1. Er$_{2}$(SO$_{4}$)$_{3}$ (Pbcn): DFT-r2SCAN (remark: 4f levels left out) energy above hull 0.0 meV/atom, density 3.84 g/cm³ [experimental value: density = 3.678 g/cm³ (orthorhombic)]